According to hybrid DFT (HSE06), positive charge carriers (holes) in Tm(OH)2Cl [No. 11] has a Seebeck coefficient at 300 K (doping 1e+18 per cm³) of 589 μV/K, a Seebeck coefficient at 300 K (doping 1e+19 per cm³) of 392 μV/K, a Seebeck coefficient at 300 K (doping 1e+20 per cm³) of 204 μV/K and a Seebeck coefficient at 300 K (doping 1e+21 per cm³) of 70 μV/K.
According to r2SCAN+U, Cu2NiF6 [C2/c] has a formation energy of -1.9 eV/atom.
At the DFT (r2SCAN) level, Cs2RuO4 [Pnma] shows a volume of 23 Å³/atom.
According to DFT (r2SCAN), Nb2Fe3Al [No. 194] has a bulk modulus of 164 GPa.
At the r2SCAN+rVV10 level, RbCu2TaSe4 [No. 40] shows an electron density of states mass of 3.8 m_e, an effective density of conduction states at 300 K of 1.9e+20 per cm³, a distance to the next conduction band of 0.00 eV, a hole mass of 1.3 m_e, a hole density of states mass of 2.1 m_e and an effective density of valence states at 300 K of 7.6e+19 per cm³.
At the DFT (r2SCAN) level, SrPd2Si2 [No. 139] shows a field gradient Vzz (Sr) of -1.43 ×10²¹ V/m², a field gradient's asymmetry (Sr) of 0.00, a quadrupole coupling size (Sr) of 10.6 MHz, a highest NQR line (Sr) of 1.76 MHz, a field gradient Vzz (Si) of 1.65 ×10²¹ V/m² and a field gradient's asymmetry (Si) of 0.00.
According to r2SCAN shifted to the HSE06 gap, AgSnAsS4 [No. 74] has a calculated onset above band gap of 0.76 eV, an onset of direct absorption at 10 per μm of 2.24 eV, a direct absorption at 589 nm of 4.6 per μm and an efficiency of an ideal solar cell 0.5 μm thick by direct absorption of 13.0 %.
According to DFT (r2SCAN), CaCuAu4 [No. 12] has a formation energy of -0.4 eV/atom.